r2SCAN+rVV10 gives Ag₂In₂Te₃S (space group C2, No. 5) a c_v at 298 K of 0.223 J g⁻¹ K⁻¹.